intermetallic HfMo₂Cr in P2/m
functional: SevenNet-0 (machine-learned potential)
remark: doubtful: it relaxed to a cell whose proportions differ from the given one's by over 8%
cell volume V: 65.75 Å³
number of formula units Z: 1
volume per atom: 16.44 Å³